DFT results

DFT (r2SCAN) run on PbCd₂STe₂ (P3m1, trigonal) finished: theoretical Eg^dir = 1.505 eV
hybrid DFT (HSE06) run on Sr₂YScAg₄Zn₄ (C2/m, monoclinic) finished: atomic volume = 23.5 Å³/atom